Calculated properties

| formula | symmetry | functional | remark | magnetic moment [μB/formula unit] |
|---|---|---|---|---|
| alpha-iron(II) sulfate | Cmcm | r2SCAN+U+rVV10 | - | 0.00 |
| SrCaTiGeO6 | R3 | r2SCAN | - | 0.00 |
| Cs2Ba3GeCl4 | I4/mmm | HSEsol | - | 0.00 |
| orthorhombic Ca6Bi3O | Cmc21 | r2SCAN+rVV10 | - | 0.57 |
| cubic PtFe | Pm-3m | PBE | not the ground state | 3.50 |
| monoclinic La6Cu6O17 | C2/m | r2SCAN+rVV10 | - | 0.00 |
| monoclinic Fe3Ni2Au3 | P2/m | PBEsol | another spin order may be lower | 9.30 |
| triclinic La5Re2O11 | P1 | r2SCAN | - | 0.00 |